r2SCAN gives Ta5B3N (Cmcm) a cell volume of 427.7 Å³ and a number of atoms in the cell of 36.
r²SCAN+rVV10 predicts that Sc2Au2Sn (P4/mbm) has a volume of the conventional unit cell (Z = 2) of 200.9 Å³ and a volume per atom of 20.09 Å³.